Task: estimate the r²SCAN+U result for Cs2CoF6 (Fm-3m).
Answer: single-axis rms displacement u_rms (Cs, 0 K) 0.048 angstrom, single-axis rms displacement u_rms (Co, 0 K) 0.045 angstrom and single-axis rms displacement u_rms (F, 0 K) 0.071 angstrom

Task: estimate the DFT (r2SCAN) result for K(HF)(H₂PO₄) (P2₁/c).
Answer: single-axis rms displacement u_rms (K, 0 K) 0.067 angstrom, single-axis rms displacement u_rms (H, 0 K) 0.128 angstrom, single-axis rms displacement u_rms (P, 0 K) 0.051 angstrom, single-axis rms displacement u_rms (O, 0 K) 0.070 angstrom and single-axis rms displacement u_rms (F, 0 K) 0.089 angstrom

Task: estimate the r²SCAN+U result for NiV₂Te₂O₁₀ (P-1).
Answer: single-axis rms displacement u_rms (Ni, 0 K) 0.041 angstrom, single-axis rms displacement u_rms (V, 0 K) 0.038 angstrom, single-axis rms displacement u_rms (Te, 0 K) 0.033 angstrom and single-axis rms displacement u_rms (O, 0 K) 0.057 angstrom

Q: What does DFT (r2SCAN) give for Na₅Pr₄Ge₄O₁₆F (I-4)?
A: The single-axis rms displacement u_rms (Na, 0 K) is 0.073 angstrom, the single-axis rms displacement u_rms (Pr, 0 K) is 0.032 angstrom, the single-axis rms displacement u_rms (Ge, 0 K) is 0.036 angstrom, the single-axis rms displacement u_rms (O, 0 K) is 0.061 angstrom and the single-axis rms displacement u_rms (F, 0 K) is 0.066 angstrom.

Task: estimate the r²SCAN+U+rVV10 result for WBrCl₃ (P-1).
Answer: single-axis rms displacement u_rms (W, 0 K) 0.036 angstrom, single-axis rms displacement u_rms (Br, 0 K) 0.048 angstrom and single-axis rms displacement u_rms (Cl, 0 K) 0.061 angstrom

Task: estimate the r²SCAN+U result for ZnFeF5·2H2O (Imma).
Answer: single-axis rms displacement u_rms (Zn, 0 K) 0.045 angstrom, single-axis rms displacement u_rms (Fe, 0 K) 0.040 angstrom, single-axis rms displacement u_rms (O, 0 K) 0.079 angstrom, single-axis rms displacement u_rms (H, 0 K) 0.151 angstrom and single-axis rms displacement u_rms (F, 0 K) 0.067 angstrom

Q: What does r²SCAN+rVV10 give for CsLaCdTe₃ (Cmcm)?
A: The single-axis rms displacement u_rms (Cs, 0 K) is 0.052 angstrom, the single-axis rms displacement u_rms (La, 0 K) is 0.040 angstrom, the single-axis rms displacement u_rms (Cd, 0 K) is 0.047 angstrom and the single-axis rms displacement u_rms (Te, 0 K) is 0.043 angstrom.

Task: estimate the DFT (r2SCAN) result for Ca₃GeO₄Cl₂ (Pnma).
Answer: single-axis rms displacement u_rms (Ca, 0 K) 0.051 angstrom, single-axis rms displacement u_rms (Ge, 0 K) 0.037 angstrom, single-axis rms displacement u_rms (O, 0 K) 0.059 angstrom and single-axis rms displacement u_rms (Cl, 0 K) 0.066 angstrom

Q: What does r²SCAN+U give for Sr3CoRhO6 (C2/c)?
A: The single-axis rms displacement u_rms (Sr, 0 K) is 0.038 angstrom, the single-axis rms displacement u_rms (Co, 0 K) is 0.047 angstrom, the single-axis rms displacement u_rms (Rh, 0 K) is 0.030 angstrom and the single-axis rms displacement u_rms (O, 0 K) is 0.058 angstrom.

Task: estimate the r²SCAN+rVV10 result for Bi2ZnF12 (P-1).
Answer: single-axis rms displacement u_rms (Bi, 0 K) 0.034 angstrom, single-axis rms displacement u_rms (Zn, 0 K) 0.045 angstrom and single-axis rms displacement u_rms (F, 0 K) 0.068 angstrom

Task: estimate the DFT (r2SCAN) result for zinc orthosilicate-IV.
Answer: single-axis rms displacement u_rms (Zn, 0 K) 0.043 angstrom, single-axis rms displacement u_rms (Si, 0 K) 0.041 angstrom and single-axis rms displacement u_rms (O, 0 K) 0.056 angstrom

Q: What does r²SCAN+rVV10 give for Rb₅Au₃O₂ (Pbam)?
A: The single-axis rms displacement u_rms (Rb, 0 K) is 0.056 angstrom, the single-axis rms displacement u_rms (Au, 0 K) is 0.046 angstrom and the single-axis rms displacement u_rms (O, 0 K) is 0.065 angstrom.